First-principles data

CuInZrSe2S in Cmcm / r²SCAN shifted to the HSE06 gap / theoretical onset above band gap: 0.26 eV / onset of direct absorption at 10 per μm: 1.39 eV / direct absorption at 589 nm: 13 per μm / efficiency of an ideal solar cell 0.5 μm thick by direct absorption: 22.8 %
La₂(C₃H₂O₆)₃·6H₂O in R32, #155 / r²SCAN+rVV10 / electrons per atom (filled shells, C 2p): 1.8 / band centre from the valence band top (filled shells, C 2p): -6.04 eV / electrons per atom (filled shells, O 2p): 4.7 / band centre from the valence band top (filled shells, O 2p): -3.49 eV
LaRh (010) (Cmcm)/KMgF₃ (100) (Pm3̄m) junction, lattice match 2 / r²SCAN+rVV10 / shortest distance across: 2.56 Å / interface dipole: 1.24 eV
InSb₃ in Amm2, #38 / r²SCAN+rVV10 / interband ε2 (0.5 eV): 108 / interband ε2 (0.75 eV): 61 / interband ε2 (1 eV): 46 / interband ε2 (1.25 eV): 36 / interband ε2 (1.5 eV): 38 / interband ε2 (2 eV): 29
Ga₃PdRu₂ in P4/mmm, #123 / r2SCAN meta-GGA / states at the Fermi level: 0.35 per eV per atom
Fe4AlSi3 in P4/mmm, (100) surface / the study of adsorption in BEEF-vdW (on RPBE's structures) / spread of the adsorption energy of H over BEEF-vdW's ensemble: 0.09 eV / spread of the adsorption energy of S over BEEF-vdW's ensemble: 0.17 eV / spread of the adsorption energy of H less that of S over BEEF-vdW's ensemble: 0.14 eV
Rh2CrGa in I4/mmm / r2SCAN meta-GGA / net magnetic moment: 0.0 μB per atom
LaTiIr2Zn in I-4m2 / r2SCAN meta-GGA / reflectance (450 nm): 54 % / reflectance (550 nm): 52 % / reflectance (633 nm): 55 % / reflectance (650 nm): 53 %
Ca4Pt2In5 in P2/m / r2SCAN meta-GGA / states at the Fermi level: 0.47 per eV per atom
Ga₃Pd₄ScCa₂ in P4̄m2, #115 / r2SCAN meta-GGA / permittivity at 633 nm (ε1): -7.6 / permittivity at 633 nm (ε2): 14
NpMnBr₅ in C2/c, #15 / r²SCAN+U+rVV10 / volume: 36 Å³ per atom
(110)-oriented AuRhMg₂ surface in Fm3̄m, #225, 8.9 Å thick film / DFT-LDA / density of states within about 0.2 eV of the Fermi level: 0.466 states/eV per atom
PbCd5S6 in R3 / SevenNet-0 (machine-learned potential) / formation energy: -0.6 eV per atom
CrFeSr₂AsO₃ in P4/nmm, #129 / r2SCAN meta-GGA / bulk over shear modulus: 1.52 / longitudinal sound speed: 5.74 km/s / transverse sound speed: 3.40 km/s / mean sound speed: 3.76 km/s / Debye temperature: 452 K / minimum lattice thermal conductivity: 1.1 W/(m K)
Mn2Ru5RhGa4 in Cm / DFT (PBEsol) (remark: not the ground state) / formation energy: -0.3 eV per atom
Ga₃ZnCa in I4̄m2, #119 / PET-MAD-S 1.6 (machine-learned potential) / lowest optical phonon at the zone centre (negative if imaginary): 42.83 cm⁻¹
WIn₄O₅ in I4/m, #87 / HSE06 hybrid DFT / theoretical band gap: 0.0 eV
MgCu₂SiTeSe₃ in Cm, #8 / r2SCAN meta-GGA / elastic constant (C11): 103 GPa / elastic constant (C12): 35.3 GPa / elastic constant (C13): 49.2 GPa / elastic constant (C22): 106 GPa / elastic constant (C23): 52.3 GPa / elastic constant (C33): 77.9 GPa
Tc₂Re₂Al₆La₆Sr₉O₃₅ in C2/m, #12 / HSE06 hybrid DFT / theoretical least direct gap: 2.39 eV
ordered NaAl₀.₅Ga₀.₅S₁.₅Te₀.₅ in P1, #1 / MACE-MPA-0 (machine-learned potential) / elastic Debye temperature: 224.4 K
SnZrMg₂O₆ in R3, #146 / r2SCAN meta-GGA (remark: signs depend on the cell's orientation) / electrons' part of the Pockels coefficient (r33): 1.26 pm/V / electrons' part of the Pockels coefficient (r13): -0.20 pm/V / electrons' part of the Pockels coefficient (r22): -0.46 pm/V / electrons' part of the Pockels coefficient (r11): 0.21 pm/V / electrons' part of the Pockels coefficient (r41): 0.00 pm/V / electrons' part of the Pockels coefficient (r51): -0.20 pm/V
cubic InAs in F4̄3m, #216, La_In defect, growth conditions most conducive to defect formation / r²SCAN+rVV10 with HSE06 band edges / formation energy with Fermi level in mid gap: 2.09 eV
ScHg₂RbF₈ in P1̄, #2 / HSE06 hybrid DFT / theoretical band gap: 4.4 eV
TiTaCu in P4/nmm, at 6 GPa / r2SCAN meta-GGA / change in volume: -3.485 %